DFT results

amorphous Si₀.₂₆₈C₀.₅₆₁N₀.₁₇₁:H (18 at.% H, 2.382 g/cc); r²SCAN+rVV10 (remark: a learned potential made the glass); pressure: -0.4 GPa
amorphous Si36H35C29 at 2.078 g/cm³; r²SCAN+rVV10 (remark: a learned potential made the glass); pressure: -2.4 GPa